Simulation summary

r2SCAN+rVV10 predicts that NiRhSe4 (P2/m) has a center-to-center distance between adjacent layers in the bulk of 4.98 angstrom and a distance of closest approach between atoms of different layers of 3.15 angstrom.
r2SCAN+rVV10 gives TaNiTe2 (P2_1/c, #14) a center-to-center distance between adjacent layers in the bulk of 7.37 angstrom and a distance of closest approach between atoms of different layers of 3.92 angstrom.